Calculated properties

DFT-r2SCAN run on Pd2Te2Se in P2_1/m finished: mean Bader charge (Pd) = -0.02 e, mean Bader charge (Te) = 0.19 e, mean Bader charge (Se) = -0.35 e
DFT-r2SCAN run on Sc-Zn-Al compound Sc3Zn9Al2 in Immm finished: mean Bader charge (Sc) = 1.54 e, mean Bader charge (Zn) = -0.68 e, mean Bader charge (Al) = 0.76 e
DFT-r2SCAN run on Hf2ZrPd3 in P4/mmm finished: mean Bader charge (Hf) = 1.64 e, mean Bader charge (Zr) = 1.38 e, mean Bader charge (Pd) = -1.56 e
DFT-r2SCAN run on Rb2LaNb2O7Cl in P4/mmm finished: mean Bader charge (Rb) = 0.88 e, mean Bader charge (La) = 2.20 e, mean Bader charge (Nb) = 2.84 e, mean Bader charge (O) = -1.26 e, mean Bader charge (Cl) = -0.85 e
DFT-r2SCAN run on Fe-Ni-Zn compound FeNi4Zn in C2/m finished: mean Bader charge (Fe) = 0.42 e, mean Bader charge (Ni) = -0.17 e, mean Bader charge (Zn) = 0.25 e
DFT-r2SCAN run on MgTi2Co2 in P4/mbm finished: mean Bader charge (Mg) = 1.48 e, mean Bader charge (Ti) = 1.18 e, mean Bader charge (Co) = -1.92 e
DFT-r2SCAN run on Mg-Hf-Ga compound MgHfGa6 in P4/mmm finished: mean Bader charge (Mg) = 1.61 e, mean Bader charge (Hf) = 1.31 e, mean Bader charge (Ga) = -0.49 e
r2SCAN+U run on calcium molybdenum oxide (Ca2MoO4) in Pbca finished: mean Bader charge (Ca) = 1.58 e, mean Bader charge (Mo) = 2.31 e, mean Bader charge (O) = -1.37 e
r2SCAN+rVV10 run on C24H30Cl2N6Pd in P-1 finished: mean Bader charge (N) = -1.32 e, mean Bader charge (H) = 0.06 e, mean Bader charge (Pd) = 0.58 e, mean Bader charge (C) = 0.28 e, mean Bader charge (Cl) = -0.58 e
DFT-r2SCAN run on Ca-Ag-In compound Ca5Ag2In in I4/mcm finished: mean Bader charge (Ca) = 1.28 e, mean Bader charge (Ag) = -1.76 e, mean Bader charge (In) = -2.88 e
DFT-r2SCAN run on La3Au2In in P4/mmm finished: mean Bader charge (La) = 1.39 e, mean Bader charge (Au) = -1.50 e, mean Bader charge (In) = -1.16 e
DFT-r2SCAN run on Y2GeRuO8 in C2 finished: mean Bader charge (Y) = 2.30 e, mean Bader charge (Ge) = 2.46 e, mean Bader charge (Ru) = 2.25 e, mean Bader charge (O) = -1.16 e
r2SCAN+rVV10 run on ordered BaSe1.5S0.5 in P1 finished: mean Bader charge (Ba) = 1.47 e, mean Bader charge (Se) = -0.69 e, mean Bader charge (S) = -0.86 e
DFT-r2SCAN run on potassium sodium magnesium fluoride (K4NaMg3F12) in Im-3m finished: mean Bader charge (K) = 0.90 e, mean Bader charge (Na) = 0.89 e, mean Bader charge (Mg) = 1.79 e, mean Bader charge (F) = -0.82 e
DFT-r2SCAN run on hafnium zirconium silicide (HfZrSi) in P-62m finished: mean Bader charge (Hf) = 0.91 e, mean Bader charge (Zr) = 1.16 e, mean Bader charge (Si) = -2.06 e
r2SCAN+rVV10 run on C13H13NO2 in P-1 finished: mean Bader charge (C) = 0.24 e, mean Bader charge (H) = 0.04 e, mean Bader charge (O) = -1.20 e, mean Bader charge (N) = -1.28 e